{"compound": "CGeSi₄", "space_group": "P3m1, trigonal", "method": "PET-MAD-S 1.6 (machine-learned potential)", "unit-cell volume [Å³]": 102.8, "number of atoms in the cell": 6}
{"compound": "PtNi₈", "space_group": "I4/mmm, tetragonal", "method": "PET-OMat-S (machine-learned potential)", "unit cell volume [Å³]": 204.9, "number of formula units Z": 2, "volume per atom [Å³]": 11.38}